First-principles data

Compound & Symmetry & Theory & Volume of the conventional unit cell [Å³] & Number of formula units Z & Volume per atom [Å³] \\
\hline
Cs8PdI6 & Fm-3m & r²SCAN+rVV10 & 3583 & 4 & 59.71 \\